Simulation summary

| Formula | Space group | System | lab value | Method | Result |
|---|---|---|---|---|---|
| CaScSe2 | P4/mmm | - | - | GGA-PBEsol | lowest zone-center optical phonon frequency (negative if imaginary) 87.33 cm^-1; αV/3 (300 K) 15.51 ppm/K; in-plane (⊥ c) coefficient of linear thermal expansion at 300 K 15.63 ppm/K; CTE ∥ c at 300 K 15.28 ppm/K; Grüneisen parameter at 300 K 1.781; isobaric heat capacity at 300 K 98.00 J/(mol K) |
| trigonal Al₂AuNi₃Zr₂ | P3m1 | - | - | r²SCAN | convex hull distance ΔE_hull 6 meV/atom; atomization energy per atom 5.14 eV atom⁻¹; DOS at the Fermi level 0.28 per eV per atom; unrenormalized Sommerfeld coefficient γ0 5.36 mJ/(mol K²); volumetric mass density 8.19 g cm⁻³; formation enthalpy with spin-orbit coupling -0.663 eV atom⁻¹ |
| tetragonal Zn₅Pd₄Ta | P4/mmm | - | - | r²SCAN | convex hull distance ΔE_hull 45 meV/atom; atomization energy per atom 3.63 eV atom⁻¹; DOS at the Fermi level 0.30 per eV per atom; unrenormalized Sommerfeld coefficient γ0 7.2 mJ/(mol K²); volumetric mass density 10.85 g cm⁻³; formation enthalpy with spin-orbit coupling -0.457 eV atom⁻¹ |
| rhombohedral Sn₂Zn₂Ca₂Ba | R3̄m | - | - | r²SCAN | convex hull distance ΔE_hull 99 meV/atom; atomization energy per atom 2.77 eV atom⁻¹; DOS at the Fermi level 0.10 per eV per atom; unrenormalized Sommerfeld coefficient γ0 1.68 mJ/(mol K²); volumetric mass density 4.89 g cm⁻³; formation enthalpy with spin-orbit coupling -0.533 eV atom⁻¹ |
| tetragonal SnRu₅Zr₄ | P4/mmm | - | - | r²SCAN | convex hull distance ΔE_hull 71 meV/atom; atomization energy per atom 6.37 eV atom⁻¹; DOS at the Fermi level 0.19 per eV per atom; unrenormalized Sommerfeld coefficient γ0 4.4 mJ/(mol K²); volumetric mass density 9.58 g cm⁻³; formation enthalpy with spin-orbit coupling -0.622 eV atom⁻¹ |
| tetragonal Pt₄SeS₃ | I4̄2m | - | - | GGA-PBEsol | αV/3 (300 K) 3.281 ppm/K; Grüneisen parameter at 300 K 0.662; isobaric heat capacity at 300 K 176.88 J/(mol K); absolute entropy at 298.15 K 240.40 J/(mol K) |
| orthorhombic Co₈Nb | Immm | - | - | PBEsol+DMFT | Sommerfeld parameter γ 103.41 mJ/(mol K²) |
| hexagonal Mg₃Ag₅F₁₂ | P6̄2m | - | - | r²SCAN | heat capacity at constant volume (50 K) 122 J/(mol K); heat capacity at constant volume (100 K) 250 J/(mol K); heat capacity at constant volume (200 K) 392 J/(mol K); heat capacity at constant volume (298 K) 444 J/(mol K); heat capacity at constant volume (600 K) 484 J/(mol K); heat capacity at constant volume (1000 K) 494 J/(mol K) |
| monoclinic Mn₄CoFe | P2₁/m | - | - | PBEsol+DMFT | Sommerfeld parameter γ 46.062 mJ/(mol K²) |
| rhombohedral TiBaO₃ | - | pressure: 16 GPa | TiBaO3 (P4mm) at ambient pressure: linear thermal expansion coefficient = 10 10⁻⁶/K (ceramic, 273 to 1273 K), linear thermal expansion coefficient = 15.7 10⁻⁶/K (single crystal, in the basal plane, 277 to 293 K), linear thermal expansion coefficient = 6.2 10⁻⁶/K (single crystal, along c, 277 to 293 K), heat capacity = 102.5 J/(mol K) (298 K); TiBaO3 (tetragonal perovskite, P4mm) at ambient pressure: Grüneisen parameter = 1 (293 K) | GGA-PBEsol | lowest zone-center optical phonon frequency (negative if imaginary) 134.7 cm^-1; αV/3 (300 K) 7.174 ppm/K; in-plane (⊥ c) coefficient of linear thermal expansion at 300 K 7.170 ppm/K; CTE ∥ c at 300 K 7.181 ppm/K; Grüneisen parameter at 300 K 1.910; isobaric heat capacity at 300 K 99.20 J/(mol K) |
| monoclinic Ba₅B₄O₁₀F₂ | C2/c | - | - | r²SCAN | vibrational entropy S_vib at T = 50 K 59 J/(mol K); vibrational entropy S_vib at T = 100 K 172 J/(mol K); vibrational entropy S_vib at T = 200 K 359 J/(mol K); vibrational entropy S_vib at T = 298 K 498 J/(mol K); vibrational entropy S_vib at T = 600 K 790 J/(mol K); vibrational entropy S_vib at T = 1000 K 1035 J/(mol K) |
| monoclinic SnCoSc₂Ge | C2/m | - | - | PBEsol+DMFT | Sommerfeld parameter γ 7.950 mJ/(mol K²) |
| orthorhombic NiVSi | Pnma | -2.4% [001] uniaxial strain | - | PBEsol+DMFT | Sommerfeld parameter γ 8.109 mJ/(mol K²) |
| triclinic MgMn₂P₂O₈ | P1̄ | - | - | r2SCAN+U | heat capacity at constant volume (50 K) 31 J/(mol K); heat capacity at constant volume (100 K) 90 J/(mol K); heat capacity at constant volume (200 K) 170 J/(mol K); heat capacity at constant volume (298 K) 218 J/(mol K); heat capacity at constant volume (600 K) 283 J/(mol K); heat capacity at constant volume (1000 K) 308 J/(mol K) |
| hexagonal Al₃NiTa₂ | P6₃/mmc | - | - | PBEsol+DMFT | Sommerfeld parameter γ 4.422 mJ/(mol K²) |
| monoclinic Pt₂La₅O₁₂ | C2/m | - | - | r²SCAN | heat capacity at constant volume (50 K) 70 J/(mol K); heat capacity at constant volume (100 K) 175 J/(mol K); heat capacity at constant volume (200 K) 319 J/(mol K); heat capacity at constant volume (298 K) 388 J/(mol K); heat capacity at constant volume (600 K) 448 J/(mol K); heat capacity at constant volume (1000 K) 464 J/(mol K) |
| rhombohedral Ni₂IrLa | R3m | (112̄0) face, 6.3 Å thick | - | PBEsol+DMFT | Sommerfeld parameter γ 19.748 mJ/(mol K²) |
| K3Na2AgF9 | C2/m | - | - | r²SCAN | convex hull distance ΔE_hull 37 meV/atom; atomization energy per atom 3.38 eV atom⁻¹; DOS at the Fermi level 0.49 per eV per atom; unrenormalized Sommerfeld coefficient γ0 17.5 mJ/(mol K²); volumetric mass density 3.19 g cm⁻³ |
| Cu2ZnAl2 | Pmmn | - | - | r²SCAN | convex hull distance ΔE_hull 25 meV/atom; atomization energy per atom 3.46 eV atom⁻¹; DOS at the Fermi level 0.23 per eV per atom; unrenormalized Sommerfeld coefficient γ0 2.70 mJ/(mol K²); volumetric mass density 5.69 g cm⁻³ |
| monoclinic Pd₇Y₃As₄ | C2/m | - | - | r²SCAN | convex hull distance ΔE_hull 0.0 meV/atom; atomization energy per atom 4.74 eV atom⁻¹; DOS at the Fermi level 0.52 per eV per atom; unrenormalized Sommerfeld coefficient γ0 17.2 mJ/(mol K²); volumetric mass density 8.75 g cm⁻³ |
| monoclinic Ca₂P₂Se₆ | P2₁/c | - | - | r²SCAN | vibrational entropy S_vib at T = 50 K 50 J/(mol K); vibrational entropy S_vib at T = 100 K 136 J/(mol K); vibrational entropy S_vib at T = 200 K 264 J/(mol K); vibrational entropy S_vib at T = 298 K 352 J/(mol K); vibrational entropy S_vib at T = 600 K 517 J/(mol K); vibrational entropy S_vib at T = 1000 K 643 J/(mol K) |
| D022 Al₃Ti | I4/mmm | - | - | PBEsol+DMFT | Sommerfeld parameter γ 4.512 mJ/(mol K²) |
| rhombohedral YKS₂ | R3̄m | - | - | r2SCAN+rVV10 | vibrational entropy S_vib at T = 50 K 9.6 J/(mol K); vibrational entropy S_vib at T = 100 K 38.0 J/(mol K); vibrational entropy S_vib at T = 200 K 89.2 J/(mol K); vibrational entropy S_vib at T = 298 K 124.8 J/(mol K); vibrational entropy S_vib at T = 600 K 192.0 J/(mol K); vibrational entropy S_vib at T = 1000 K 242.4 J/(mol K) |
| monoclinic ErS₂ | P2₁/c | - | - | r²SCAN | heat capacity at constant volume (50 K) 18.6 J/(mol K); heat capacity at constant volume (100 K) 41.1 J/(mol K); heat capacity at constant volume (200 K) 62.1 J/(mol K); heat capacity at constant volume (298 K) 68.4 J/(mol K); heat capacity at constant volume (600 K) 73.2 J/(mol K); heat capacity at constant volume (1000 K) 74.1 J/(mol K) |
| trigonal TiW₂S₂Se₄ | P3m1 | - | - | PBEsol+DMFT | Sommerfeld parameter γ 3.744 mJ/(mol K²) |
| MgZnGe2O6 | C2/c | - | - | r²SCAN | vibrational entropy S_vib at T = 50 K 9 J/(mol K); vibrational entropy S_vib at T = 100 K 39 J/(mol K); vibrational entropy S_vib at T = 200 K 111 J/(mol K); vibrational entropy S_vib at T = 298 K 175 J/(mol K); vibrational entropy S_vib at T = 600 K 320 J/(mol K); vibrational entropy S_vib at T = 1000 K 440 J/(mol K) |
| tetragonal CoTiSi | P4/nmm | - | - | PBEsol+DMFT | Sommerfeld parameter γ 8.151 mJ/(mol K²) |
| orthorhombic V₂KS₃ | Cmcm | - | - | r²SCAN | convex hull distance ΔE_hull 50 meV/atom; atomization energy per atom 4.48 eV atom⁻¹; DOS at the Fermi level 0.05 per eV per atom; unrenormalized Sommerfeld coefficient γ0 0.66 mJ/(mol K²); volumetric mass density 3.07 g cm⁻³ |
| Tm6Cu16Al7 | Fm-3m | - | - | r²SCAN | convex hull distance ΔE_hull 0.0 meV/atom; DOS at the Fermi level 0.45 per eV per atom; unrenormalized Sommerfeld coefficient γ0 30.7 mJ/(mol K²); volumetric mass density 8.24 g cm⁻³ |
| Ni15Sb4As | P4/mmm | - | - | r²SCAN | convex hull distance ΔE_hull 52 meV/atom; atomization energy per atom 4.23 eV atom⁻¹; DOS at the Fermi level 0.88 per eV per atom; unrenormalized Sommerfeld coefficient γ0 41.4 mJ/(mol K²); volumetric mass density 9.72 g cm⁻³; formation enthalpy with spin-orbit coupling -0.086 eV atom⁻¹ |
| 5H-AlCaSi | - | - | - | r²SCAN | heat capacity at constant volume (50 K) 15.0 J/(mol K); heat capacity at constant volume (100 K) 38.4 J/(mol K); heat capacity at constant volume (200 K) 59.4 J/(mol K); heat capacity at constant volume (298 K) 66.9 J/(mol K); heat capacity at constant volume (600 K) 72.6 J/(mol K); heat capacity at constant volume (1000 K) 74.1 J/(mol K) |
| orthorhombic Pd₂La₅Ge₂ | Cmce | - | - | r²SCAN | convex hull distance ΔE_hull 95 meV/atom; atomization energy per atom 4.74 eV atom⁻¹; DOS at the Fermi level 0.87 per eV per atom; unrenormalized Sommerfeld coefficient γ0 18.45 mJ/(mol K²); volumetric mass density 6.98 g cm⁻³ |